According to LAK, Cs₂SiAsP [Ima2] has a calculated band-gap energy of 1.6 eV. According to r2SCAN+U, the nickel iron oxide NiFeO₃ [R3] has a calculated band-gap energy of 0.6 eV. At the DFT-HSE06 level, the cesium copper sulfide CsCuS₄ [P2₁2₁2₁] shows a calculated band-gap energy of 2.9 eV. According to MS2, CoPtCu₃Al₃ intermetallic [P4mm] (using the CoPtNi₃Al₃ cell parameters) has a calculated band-gap energy of 0.0 eV. According to DFT-HSE06, C₁₈H₁₀Cl₂N₂ [P2₁/c] has a calculated band-gap energy of 2.9 eV. At the BEEF-vdW level, Ti₅Mn₄Ru intermetallic [P4/mmm] shows a calculated band-gap energy of 0.0 eV. At the DFT-r2SCAN level, Sc₂HfIr₂ intermetallic [P3̄m1] shows a calculated band-gap energy of 0.0 eV. According to DFT-HSE06, the barium tin oxide BaSnO₃ [P2₁/c] has a calculated band-gap energy of 4.1 eV. In the lab, BaSnO3 (perovskite, Pm-3m) shows a band gap of 3.1 eV. At the an optimally tuned hybrid with spin-orbit coupling level, ordered AgIn₀.₅Ga₀.₅TeSe [C2] shows a calculated band-gap energy of 1.2 eV. At the r2SCAN+SOC level, Sr2AuIn3 [Cm] shows a calculated band-gap energy of 0.0 eV. According to DFT (LDA), Rb2MgClBr3 [Immm] has a calculated band-gap energy of 3.7 eV. At the DFT-HSE06 level, the calcium gold bromide CaAuBr₄ [P2₁/c] shows a calculated band-gap energy of 1.3 eV. At the r2SCAN+rVV10 level, the zinc beryllium selenide ZnBe₂Se₃ [Cc] shows a calculated band-gap energy of 3.0 eV. At the DFT (LDA) level, ordered ZnSe₀.₅Te₀.₅ [I4̄2m] shows a calculated band-gap energy of 0.9 eV. As measured, ZnSe0.5Te0.5 (alloy, F-43m) has a band gap of 2.12 eV. At the r2SCAN+SOC level, SrCd₂Sn₂ intermetallic [P2₁/m] shows a calculated band-gap energy of 0.0 eV. According to DFT-HSE06, Cs2VAs2 [Ibam] has a calculated band-gap energy of 0.8 eV. According to DFT-HSE06, W₂OF₈ [P2/c] has a calculated band-gap energy of 2.1 eV. According to AM05, ordered BaHf₀.₅Zr₀.₅O₃ [P4/mmm] (-0.8% (001) biaxial strain) has a calculated band-gap energy of 3.3 eV. At the DFT-r2SCAN level, WMn₂Zn intermetallic [P4/mmm] shows a calculated band-gap energy of 0.0 eV. At the DFT-HSE06 level, the copper indium titanium telluride CuInTiTe₃ [Cmcm] shows a calculated band-gap energy of 0.0 eV. According to r2SCAN+rVV10, the potassium samarium sulfide KSmS₂ [R3̄m] (remark: 4f levels left out) has a calculated band-gap energy of 2.5 eV. According to DFT-HSE06, the calcium holmium sulfide CaHo₂S₄ [Pnma] (remark: 4f levels left out) has a calculated band-gap energy of 2.4 eV. At the DFT-r2SCAN level, Hf₄Cu₂In₅ intermetallic [P2/m] shows a calculated band-gap energy of 0.0 eV. At the SCAN level, Y2ScInN4 [P4mm] (+2% biaxial strain in the (001) plane, other dimensions held) shows a calculated band-gap energy of 0.9 eV. According to DFT-HSE06, CaZr(SO4)F4 [I-4] has a calculated band-gap energy of 7.0 eV. According to HSEsol, the magnesium rhodium silicide MgRhSi₂ [P2₁/m] has a calculated band-gap energy of 0.0 eV. At the r2SCAN+rVV10 level, the calcium magnesium palladium silicide CaMgPd₂Si₂ [P3̄m1] shows a calculated band-gap energy of 0.0 eV. According to r2SCAN+rVV10, PtAs2O2 [R-3m] (at 3 GPa) has a calculated band-gap energy of 0.0 eV. According to DFT-HSE06, the lithium thallium copper telluride LiTl₂CuTe₂ [Ibam] has a calculated band-gap energy of 0.9 eV. According to DFT (LDA), Cu₄Co₄Pt₂MnNi [I4/mmm] has a calculated band-gap energy of 0.0 eV. At the DFT-HSE06 level, KSb(PO₄)₂ [R3̄] shows a calculated band-gap energy of 5.2 eV. According to r2SCAN+U+rVV10, the hafnium tantalum molybdenum oxide HfTaMoO₆ [P3̄1c] has a calculated band-gap energy of 2.7 eV.